According to r2SCAN, a (100)-oriented Mn3FeCo4 surface (P4/mmm, tetragonal) (top layer 4 Co, then Mn3Fe) has a work function of 3.96 eV.
According to LDA, a slab cut parallel to the (0001) plane of dihafnium selenide (thickness ~12 Å, Sn replacing the outermost Hf atoms) (remark: doubtful) has a work function of 3.55 eV.